{"formula": "monoclinic CsKZnCl₄", "sg": "P2₁/m, #11", "xc": "r2SCAN+rVV10", "cell volume per atom [Å3/atom]": 29.3}
{"formula": "Fr2KAm2Si4O14", "sg": "Cmmm", "xc": "HSE06", "calculated band-gap energy [eV]": 0.00}